Computed values

- Li2InGaS4 (No. 7): DFT (r2SCAN) conventional cell volume 343.4 Å³, number of formula units Z 2
- pentavanadium octasulfide (No. 12): DFT (r2SCAN) volume of the conventional unit cell 498.2 Å³, number of formula units Z 2
- Ga3NSb2 (I-4m2): PET-OMAD-S (machine-learned potential) volume of the conventional unit cell 258.8 Å³, number of atoms in the cell 12
- ZnIn2I4 (No. 4): DFT (r2SCAN) unit cell volume 566.9 Å³, number of atoms in the cell 14, volume per atom 40.49 Å³
- CuInTe2 (I-42d): DFT (PBEsol) unit-cell volume 473.8 Å³, number of formula units Z 4, volume per atom 29.61 Å³
- Sc6CuTeSe (No. 174): MACE-MPA-0 (machine-learned potential) unit cell volume 188.8 Å³, number of atoms in the cell 9
- MnSbTe2Br (No. 156): r²SCAN+rVV10 volume of the conventional unit cell 150.1 Å³, number of atoms in the cell 5
- NiCuAl2 (No. 225): r²SCAN+rVV10 unit cell volume 194.7 Å³, number of formula units Z 4, volume per atom 12.17 Å³
- Cu2FeAlO4 (No. 162): rigid-ion Morse (force field) unit cell volume 250.0 Å³, number of atoms in the cell 24
- germanium arsenide (No. 160): optB86b-vdW volume of the unit cell (hexagonal axes) 289.9 Å³, number of formula units Z 6, volume per atom 24.16 Å³
- KBaCd2V3O11 (No. 14): r²SCAN+U volume of the unit cell (72 atoms) 1111 Å³, volume per atom 15.43 Å³
- Cd2SeTe (No. 5): PBE+D3 unit cell volume 761.9 Å³, number of formula units Z 6
- LaO2 (No. 225): MS1 unit cell volume 188.9 Å³, number of formula units Z 4
- ordered CdSe0.25Te0.75 (No. 121): DFT (r2SCAN) unit cell volume 537.1 Å³, number of atoms in the cell 16
- TiNbGe (No. 46): r²SCAN+D3(BJ) volume of the unit cell 195.1 Å³, number of formula units Z 4
- Ag2Cu3Al8 (No. 65): r²SCAN+SOC cell volume V (Z = 2) 418.1 Å³
- Sc4CS2 (No. 65): DFT (r2SCAN) conventional cell volume (Z = 2) 257.7 Å³, volume per atom 18.41 Å³
- InAuSb2 (No. 115): SevenNet-l3i5 (machine-learned potential) cell volume 134.3 Å³, number of atoms in the cell 4
- Ge7Sb (No. 160): hybrid DFT (HSE06) conventional cell volume (hexagonal axes, 24 atoms) 490.7 Å³
- YSi2 (P6/mmm): DFT (PBE) volume of the conventional unit cell (3 atoms) 57.66 Å³, volume per atom 19.22 Å³
- Rb2Pd3Se4 (No. 69): r²SCAN+rVV10 unit cell volume (36 atoms) 946.8 Å³
- Ag3Cu3Pa4Ta2N12 (No. 189): hybrid DFT (HSE06) unit cell volume (Z = 1) 365.3 Å³
- lanthanum tantalate (No. 166): CHGNet 0.3.0 (machine-learned potential) conventional cell volume (hexagonal axes, Z = 3) 228.1 Å³
- ZrAgAuZn (F-43m): DFT (r2SCAN) cell volume V 282.2 Å³, number of formula units Z 4
- CaGa6As6 (R-3m): DFT (r2SCAN) unit cell volume (hexagonal axes, 39 atoms) 894.7 Å³
- ZnAgCu (No. 107): hybrid DFT (HSE06) cell volume V (6 atoms) 88.10 Å³
- WReS2Te2 (No. 187): DFT-LDA volume of the conventional unit cell (Z = 1) 118.6 Å³
- NdTiNbO6 (Pna21): DFT (r2SCAN) unit cell volume (36 atoms) 442.1 Å³
- Zr2CuSi4 (Cmcm): PET-OMat-S (machine-learned potential) conventional cell volume (28 atoms) 450.7 Å³
- L10 PtHg: DFT (r2SCAN) unit cell volume (2 atoms) 35.18 Å³
- strontium dialuminate (No. 15): hybrid DFT (HSE06) unit-cell volume 628.8 Å³, number of formula units Z 4, volume per atom 13.10 Å³
- La3MoO6 (No. 2): DFT (r2SCAN) cell volume V 337.2 Å³, number of formula units Z 2